We ran r2SCAN+rVV10 on tetragonal Zn₂SnTe₄ [No. 111] and found that its volume is 31.5 A^3/atom. When tetragonal Cs₂IrO₂Cl₄ [No. 139] is calculated with r2SCAN+rVV10, the conduction-band density-of-states effective mass is 4.7 mₑ, the conduction-band effective DOS at room temperature is 2.6e+20 per cm³, the gap to the next-higher conduction band in the same spin channel is 0.64 eV, the spin splitting between the conduction band edges is 0.27 eV, the valence-band hole effective mass is 24 mₑ and the hole DOS mass m_dh is 11 mₑ. We ran r²SCAN on YGaGe [Cc] and found that its ε″ (interband, 0.5 eV) is 78, its ε″ (interband, 0.75 eV) is 47, its ε″ (interband, 1 eV) is 35, its ε″ (interband, 1.25 eV) is 31, its ε″ (interband, 1.5 eV) is 28 and its ε″ (interband, 2 eV) is 20. We ran r²SCAN on hexagonal Nb₄C₂SbP [No. 187] and found that its number of electrons in occupied 4d states per Nb atom is 4.2, its E_F-referenced center of mass of the occupied Nb 4d partial DOS is -3.62 eV, its number of electrons in occupied 2p states per C atom is 3.2, its E_F-referenced center of mass of the occupied C 2p partial DOS is -4.65 eV, its number of electrons in occupied 5s states per Sb atom is 1.5 and its E_F-referenced center of mass of the occupied Sb 5s partial DOS is -10.28 eV. We ran LDA on orthorhombic Cd₄SSeTe₂ [No. 25] (remark: doubtful: it includes the strain energy of another functional's geometry) and found that its ΔH_f is -0.31 eV atom⁻¹. We ran r²SCAN on hexagonal Sc₄AuC₂S [No. 187] and found that its total spin mag. moment incl. SO coupling is 0.52 μB per formula unit. When monoclinic PaGeO₄Cl [No. 12] is calculated with r2SCAN shifted to the HSE06 gap, the threshold energy for direct absorption of 1 per micrometer is 4.27 eV, the computed absorption onset relative to the band gap is 0.11 eV, the threshold energy for direct absorption of 10 per micrometer is 4.51 eV, the absorption coefficient at 589 nm from direct transitions is 0.00 per μm and the ideal solar cell efficiency for a 0.5 μm thick absorber with direct absorption only is 0.0 %. When stannite copper zinc silicon sulfide is calculated with r²SCAN, the static k value is 9.1. When monoclinic C₅H₈O₅ [No. 5] is calculated with r2SCAN+rVV10, the stiffness coefficient c44 is 2.8 GPa, the stiffness coefficient c55 is 14.5 GPa, the stiffness coefficient c66 is 6.3 GPa, the stiffness coefficient c15 is -0.2 GPa, the stiffness coefficient c25 is -0.3 GPa and the stiffness coefficient c35 is 11.0 GPa. We ran r²SCAN on cubic Ba₂CeTcO₆ [No. 225] and found that its number of electrons in occupied 5p states per Ba atom is 5.9, its centroid of the occupied Ba 5p PDOS (E_VBM = 0) is -12.60 eV, its number of electrons in occupied 5d states per Ce atom is 1.5, its centroid of the occupied Ce 5d PDOS (E_VBM = 0) is -4.19 eV, its number of electrons in occupied 4f states per Ce atom is 1.0 and its centroid of the occupied Ce 4f PDOS (E_VBM = 0) is -2.75 eV. When Ra3MgNb2O9 [P-3m1] is calculated with r²SCAN, the average partial charge on radium by Bader partitioning is 1.62 e, the average partial charge on magnesium by Bader partitioning is 1.77 e, the average partial charge on niobium by Bader partitioning is 2.79 e and the average partial charge on oxygen by Bader partitioning is -1.36 e. When LiCo4InO8 [F-43m] (temperature: 300, mass of: In, mass: 69.7) is calculated with Boltzmann equation in PET-MAD, on a structure that the potential relaxed and DFT didn't, with In's mass set to 69.7, the off-diagonal share of the phonon thermal conductivity at room temperature (BTE, machine-learned force field, mass of one atomic species changed) is 1.36 %, the proportion of heat-carrying phonon scattering due to 4-phonon interactions at room temperature (Peierls-Boltzmann equation, machine-learning force field, one element assigned a different mass) is 3.4 %, the phonon MFP at 50% κ_L accumulation at room temperature from the MLIP-based BTE with the atomic mass of one element modified is 112.0 nm, the a-axis phonon thermal conductivity κ_ph at room temperature (Boltzmann transport, machine-learned force field, one element's mass artificially changed) is 33.52 W/m·K, the b-axis lattice thermal conductivity κ_lat at room temperature with mass substitution on one element (machine-learned interatomic potential, phonon BTE) is 33.52 W/m·K and the c-axis κ_L at room temperature (MLIP, phonon BTE, one element's mass modified) is 33.52 W/m·K. When P4̄m2 AlGaAs₂ (112) [zincblende (110)]/I4̄2d CuInSe₂ (110), coincidence cell 2 is calculated with r2SCAN+rVV10 with HSE06 band edges, the VBM of AlGaAs₂ relative to CuInSe₂ is -0.0131 eV and the CBM of AlGaAs₂ relative to CuInSe₂ is 0.995 eV. We ran r²SCAN on the 189Os Mössbauer spectrum of monoclinic Li₄InOsO₆ [No. 5] and found that its Os IS (vs. 189Ir source) is -0.21 mm/s. We ran r2SCAN+rVV10 with HSE06 band edges on the C vacancy (VC) in monoclinic C₁₀H₁₀Na₂O₈S₂ [No. 14] (4e site (0.49, 0.13, 0.85), in equilibrium with the decomposition products of the host) and found that its formation energy (E_F = E_g/2) is 0.14 eV. When trigonal TiCr₃Al₂(101̄2) surface [No. 164] is calculated with r²SCAN, the work function is 3.94 eV. We ran r²SCAN on orthorhombic Tc₂FeAl₃(103) surface [No. 47] and found that its work function is 4.47 eV. When orthorhombic YCrRu [No. 74] is calculated with r²SCAN, the density ρ is 7.38 g/cm^3, the formation energy with respect to competing phases is 109 meV/atom, the energy of cohesion is 4.74 eV atom⁻¹ and the DOS at E_F is 0.91 per eV per atom. We ran HSE06 + SOC on CB electrons in rhombohedral Bi₂TeI [No. 166] and found that its Seebeck coefficient α for a doping density of 1e+18/cm³ at 600 K is 11 uV/K, its Seebeck coefficient α for a doping density of 1e+19/cm³ at 600 K is 9 uV/K, its Seebeck coefficient α for a doping density of 1e+20/cm³ at 600 K is -12 uV/K and its Seebeck coefficient α for a doping density of 1e+21/cm³ at 600 K is -39 uV/K. We ran r²SCAN on K2BaTa2O7 [I4/mmm] (at 600 K) and found that its median free path ℓ of the phonons that carry heat is 6.1 nm, its v_median of heat-carrying phonons is 2.6 km/s and its median lifetime of heat-carrying phonons is 2.3 ps. When tetragonal BaMgCuAs₂ [No. 119] is calculated with r²SCAN, the real part of the relative permittivity at 633 nm is 6.9 and the ε_2 at 633 nm is 5.1. When monoclinic MgIn₆Bi [No. 12] is calculated with r²SCAN, the plasma energy is 4.85 eV, the Fermi-surface rms average of v_F is 8.19 ×10⁵ m/s, the λ × ρ_0 is 18.6 ×10⁻¹⁶ Ω m², the ħω_p,min is 3.63 eV, the Drude plasma energy (maximum over directions) is 5.89 eV and the resistivity × MFP along the best axis is 13.5 ×10⁻¹⁶ Ω m². When tetragonal Sc₃MgNi₂ [No. 123] is calculated with r²SCAN, the computed band gap is 0.00 eV. We ran r2SCAN+rVV10 on rhombohedral Rb₄Ce₃PuTe₈ [No. 166] and found that its hull distance is 0.0 meV/atom, its energy of cohesion is 4.12 eV atom⁻¹ and its density ρ is 5.33 g/cm^3.